First-principles data

When monoclinic Cu1 O5 Se1 (P21/c) is calculated with r2SCAN meta-GGA, the calculated direct gap E_g^dir is 1.35 eV.
We ran HSE06 hybrid DFT on bixbyite In2O3 (Ia-3) and found that its calculated direct gap E_g^dir is 2.60 eV. As measured, it has a band gap of 2.6 eV.
When triclinic C13H9N3O4Se (P-1) is calculated with HSE06 hybrid DFT, the calculated direct gap E_g^dir is 3.11 eV and the calculated fundamental gap including spin–orbit effects is 3.08 eV.
We ran HSE06 hybrid DFT on Zr6Nb2O17 (C2) and found that its calculated direct gap E_g^dir is 4.55 eV and its calculated fundamental gap including spin–orbit effects is 4.46 eV.